DFT results

With r2SCAN with HSE06 band edges, we obtain for F(Te) in tetragonal Li8N2Te (space group No. 109) (at the defect's most favorable μ limit) a formation energy with Fermi level at valence band top (charge +1) of -0.49 eV, a formation energy with Fermi level at valence band top (charge 0) of 1.23 eV and a formation energy with Fermi level at valence band top (charge -1) of 3.59 eV.